Computed values

[r2SCAN shifted to the HSE06 gap] CaZn2(PO4)2 (P-1): refractive index extrapolated to infinite wavelength = 1.63, electronic part of the relative permittivity (εel) = 2.67, index of refraction n for 589 nm light = 1.65, birefringence Δn at long wavelengths = 0.032, birefringence value (Δn) at λ = 589 nm = 0.033, Vd = 71
[r2SCAN+rVV10 shifted to the HSE06 gap] C10H12N2O5S (P21): refractive index extrapolated to infinite wavelength = 1.69, electronic part of the relative permittivity (εel) = 2.86, index of refraction n for 589 nm light = 1.72, birefringence Δn at long wavelengths = 0.127, birefringence value (Δn) at λ = 589 nm = 0.143, Vd = 31